DFT results

According to r²SCAN, MgPtNiIn (space group F-43m, #216) has a unit cell volume (16 atoms) of 250.2 Å³.
At the optB86b-vdW level, cobalt monoaluminide (space group P6/mmm, #191) shows a unit cell volume (Z = 3) of 82.88 Å³.
At the PET-OMAD-S (machine-learned potential) level, SnPtTe4 (space group Imma) shows a unit-cell volume (24 atoms) of 701.2 Å³.
According to PET-OMAD-S+D3(BJ) (machine-learned potential), silver(I) telluride (space group P2_12_12_1, #19) has a unit-cell volume (Z = 4) of 251.5 Å³.
According to r²SCAN, Li2WMoAl4 (space group P4/mmm, #123) has a unit-cell volume of 118.6 Å³ and a number of formula units Z of 1.
At the revPBE level, Ba6Ge25 (space group P4_132, #213) shows a volume of the conventional unit cell of 3331 Å³ and a number of formula units Z of 4.
According to PBEsol, La2ScGa2 (space group Immm, #71) has a unit cell volume of 255.6 Å³ and a number of formula units Z of 2.
According to PET-OMat-S (machine-learned potential), MgInGaTe4 (space group I-4) has a volume of the conventional unit cell of 488.9 Å³ and a number of formula units Z of 2.
At the PET-OMAD-S (machine-learned potential) level, AgAuHgSiTe4 (space group I-4, #82) shows a cell volume of 489.9 Å³, a number of formula units Z of 2 and a volume per atom of 30.62 Å³.
At the vdW-DF3-opt1 level, W2RuIr (space group I4/mmm, #139) shows a unit cell volume of 118.2 Å³ and a number of atoms in the cell of 8.
At the r²SCAN level, lithium gallium oxide (space group I-42d, #122) shows a volume of the unit cell of 171.4 Å³ and a number of atoms in the cell of 16.
According to r²SCAN, scandium(III) oxide (space group R-3c, #167) has a unit cell volume (hexagonal axes, Z = 6) of 350.1 Å³.
At the EAM (force field) level, Mg5Zr4 (space group I4/mmm) shows a unit cell volume (Z = 2) of 394.9 Å³.
At the r2SCAN+rVV10 level, CuTaWO7 (space group P21/c) shows a volume of the unit cell (Z = 4) of 442.8 Å³.
According to r²SCAN, NbS2Br2 (space group C2/m, #12) has a conventional cell volume of 518.2 Å³ and a number of formula units Z of 4.
According to HSE06, Al3In5 (space group Amm2, #38) has a conventional cell volume of 371.9 Å³ and a number of formula units Z of 2.
At the r²SCAN level, InGa3O6 (space group Cm) shows a volume of the unit cell of 228.6 Å³ and a number of formula units Z of 2.
According to PBEsol, IrPtCu2Al2 (space group Fmm2) has a unit cell volume (Z = 4) of 338.8 Å³.
At the r²SCAN level, Sc5As3 (space group P63/mcm) shows a unit cell volume (16 atoms) of 310.1 Å³.
According to r²SCAN, In4GaN5 (space group I-4, #82) has a unit-cell volume of 293.2 Å³ and a number of formula units Z of 2.
According to r²SCAN, TiTaNiGa5 (space group P4/mmm, #123) has a conventional cell volume of 120.0 Å³ and a number of formula units Z of 1.
At the SOGGA level, Ti3Ru2Cu (space group P4/mmm, #123) shows a unit-cell volume (Z = 1) of 83.92 Å³.
At the PBE level, Al2Ir (space group P4/mmm) shows a conventional cell volume of 51.77 Å³ and a number of formula units Z of 1.
At the HSE06 level, ordered Sc2Te0.25Se0.75 (space group Amm2, #38) shows a conventional cell volume (24 atoms) of 484.1 Å³ and a volume per atom of 20.17 Å³.